Simulation summary

formula; symmetry; functional; result
LiInSe2; P-4m2; DFT-PBEsol; unit cell volume (4 atoms) 102.6 Å³
Ag2InBS4; I-4; r2SCAN+D3(BJ); unit cell volume (Z = 2) 318.4 Å³
SrPb5Te6; C2/m; r2SCAN+rVV10; "unit cell volume 834.6 Å³; number of atoms in the cell 24; volume per atom 34.78 Å³"
Ca3WO6; R-3; r2SCAN+rVV10; "unit cell volume (hexagonal axes) 823.2 Å³; number of formula units Z 6"